First-principles data

r2SCAN+rVV10 gives rhombohedral GaGe2As (R3m) a cell volume V (hexagonal axes, Z = 3) of 271.6 Å³.